DFT results

crystal, symmetry, system, functional, result
magnesium niobium oxide Mg3Nb2O8, C2/c, (110) surface plane, DFT (r2SCAN), surface energy 0.93 J/m2
intermetallic YSc3, P6_3/mmc, -, DFT (r2SCAN), interband ε2 (0.5 eV) 25; interband ε2 (0.75 eV) 31; interband ε2 (1 eV) 28; interband ε2 (1.25 eV) 25; interband ε2 (1.5 eV) 20; interband ε2 (2 eV) 19